anisotropic Eliashberg theory in r²SCAN run on Sc₄ZnAl₃ (#229), spin-orbit: if heavy finished: r2SCAN superconducting critical temperature from the anisotropic Eliashberg equations with any spin–orbit coupling (SOC) correction applied = 0.0 K